Simulation summary

compound & symmetry & functional & result \\
\hline
In$_{4}$HgTe$_{3}$ & C2/m & r2SCAN & cell volume V (32 atoms) 1145 Å³ \\
PdMn$_{3}$ & Pmmn & r2SCAN & cell volume V (Z = 2) 117.8 Å³ \\